Simulation summary

MgCd5S4TeSe (space group Cm) by LAK (remark: doubtful: it includes the strain energy of another functional's geometry) → energy of mixing from MgCd5S4Te2 and MgCd5S4Se2 in the Cm structure 5.127 meV/atom